{"formula": "TbB3O6", "sg": "Pbcn", "case": "at 300 K", "xc": "DFT-r2SCAN", "median mean free path of heat carriers [nm]": 18, "median phonon group velocity (heat-carrying modes) [km s⁻¹]": 3.0, "median relaxation time of heat-carrying phonons [ps]": 6.3}
{"formula": "Ba4Mn3HfO12", "sg": "#166", "case": "at 300 K", "xc": "r2SCAN+U", "median mean free path of heat carriers [nm]": 38, "median phonon group velocity (heat-carrying modes) [km s⁻¹]": 2.8, "median relaxation time of heat-carrying phonons [ps]": 13}